compound & space group & system & functional & remark & ΔE_sub [eV] \\
\hline
Hf3Ta2S3Se7 & P3m1 & F substituting for S (site 2 of 3), 1 in 9 & SevenNet-0 (machine-learned potential) & doubtful: it includes the strain energy of another functional's geometry & -2.0 \\